Calculated properties

Crystal  Symmetry  System  Theory  Remark  Result
Y-Co-Ni compound Y6Co3Ni  Pmn21  -  DFT-r2SCAN  -  incompressibility 54 GPa
barium copper germanide Ba3Cu2Ge4  C2/m  -  DFT-r2SCAN  -  unscreened plasma energy of the conduction electrons 2.69 eV; lowest principal unscreened plasma frequency 1.51 eV; lowest plasmon frequency 11.17 eV; percentage of solar radiation absorbed by an opaque slab 57 %; visible light transmission (VLT) through a 10 nm film 42 %; spectral width of the hyperbolic regime 0.00 eV
W-Al-Cu compound WAl2Cu  P4/mmm  -  DFT-PBEsol  -  lowest Γ-point phonon frequency excluding acoustic modes (imaginary reported as negative) 93.29 cm-1
yttrium rhodium tin phosphide Y3Rh9Sn3P2  P-62m  -  DFT-r2SCAN  -  main component Vzz of the EFG tensor at Y -1.10 ×10²¹ V/m²; asymmetry parameter of the electric field gradient at Y 0.79; main component Vzz of the EFG tensor at Sn 1.96 ×10²¹ V/m²; asymmetry parameter of the electric field gradient at Sn 0.53; main component Vzz of the EFG tensor at P -1.16 ×10²¹ V/m²; asymmetry parameter of the electric field gradient at P 0.00
Zr-Co-Ni compound Zr2CoNi6  C2/m  -  DFT-r2SCAN  -  44 component of the elastic stiffness tensor in Voigt notation 68.6 GPa; 55 component of the elastic stiffness tensor in Voigt notation 64.9 GPa; 66 component of the elastic stiffness tensor in Voigt notation 69.9 GPa; 15 component of the elastic stiffness tensor in Voigt notation -14.4 GPa; 25 component of the elastic stiffness tensor in Voigt notation 24.0 GPa; 35 component of the elastic stiffness tensor in Voigt notation -4.4 GPa
francium magnesium zinc fluoride Fr2MgZn3F12  R-3m  -  DFT-r2SCAN  -  average Bader volume of Fr 39.8 Å³; average Bader volume of Mg 4.5 Å³; average Bader volume of Zn 7.5 Å³; average Bader volume of F 14.2 Å³
UTiF6  Immm  -  DFT-HSE06  -  calculated bandgap 1.62 eV
Nb-W-Ir compound NbWIr2  Pmmm  -  DFT-r2SCAN  -  DOS at EF 0.64 per eV per atom
titanium aluminum carbide Ti4AlC3  P63/mmc  -  DFT-r2SCAN  -  E_f -0.91 eV atom⁻¹
CaAg3O(PO4)3  P21/m  -  DFT-r2SCAN  -  46 component of the elastic stiffness tensor in Voigt notation -4.1 GPa
barium aluminum molybdenum oxide Ba2AlMoO6  I4/mmm  -  DFT-HSE06  -  electronic part of the relative permittivity (εel) 4.67; RI 2.16; linear birefringence 0.032; electronic zero-frequency reflectivity R(0) 0.135; clamped-ion polarisability 16.5 Å³ per formula unit
K3InV2Cl9  P-3m1  -  DFT-HSE06  -  largest absolute integrated magnetization in any V atomic sphere 2.10 μ_B
Y2PoSe2  Immm  -  r²SCAN+rVV10 shifted to the HSE06 gap  -  calculated E_onset − Eg 0.35 eV; lowest photon energy with direct absorption coefficient α_dir ≥ 10 μm⁻¹ 2.56 eV; direct optical absorption coefficient α at λ = 589 nm 0.00 per μm; theoretical maximum power conversion efficiency of a 0.5 μm thick solar cell from direct absorption 12.8 %
ordered TiIn0.5Al0.5  P4/mmm  biaxially strained by +1.6% in the (100) plane, cell otherwise fixed  DFT (LDA)  -  calculated bandgap 0.00 eV
Sr-Co-In compound SrCo2In9  P6/mmm  -  r²SCAN with the coupling to phonons  -  electronic heat capacity coefficient calculated with r2SCAN, after any correction for spin-orbit interaction 6.46 mJ/(mol K²)
V-Mo-Ru compound V2Mo3Ru  I41/amd  -  DFT-r2SCAN  -  V-3d N(EF) per eV per V atom 0.68; Mo-4d N(EF) per eV per Mo atom 0.50; Ru-4d N(EF) per eV per Ru atom 0.49
C8H11N5  P-1  -  r²SCAN+rVV10  -  me* 20.00 m_e
calcium gold silicide CaAu3Si  P4/nmm  -  DFT-r2SCAN  -  total magnetic moment per atom 0.00 μB per atom
Sr-Ca-Zn-Sn compound SrCaZn2Sn2  P-3m1  -  DFT-r2SCAN  -  Fermi-level density of states g(EF) in the presence of SOC 0.11 per eV per atom
rubidium potassium gold phosphide RbK2Au3P2  R-3m  (0001) face  r²SCAN+rVV10  -  surface formation energy 0.41 J/m^2
titanium gallium oxide Ti6Ga2O  Fm-3m  -  DFT-r2SCAN  -  E_f -0.95 eV atom⁻¹
Y3FeO6  Cmc21  at 300 K  r²SCAN+U  -  κL along a in a single 100 nm grain 3.3 W/(m K); b-axis κph within one 100 nm crystallite 2.8 W/(m K); intragranular κ_lat along the c axis (grain size 100 nm) 4.6 W/(m K)
MnNiO2  Cmmm  at 12 GPa  DFT-PBEsol  without LO-TO splitting  maximum zone-center phonon frequency (no LO-TO splitting) 491 cm-1
Mn-Sn compound MnSn4  I4/mmm  -  DFT-r2SCAN  -  crystal density 6.87 g/cc; energy relative to competing phases 68 meV/atom; cohesive energy 3.17 eV atom⁻¹; DOS at the Fermi level 0.41 per eV per atom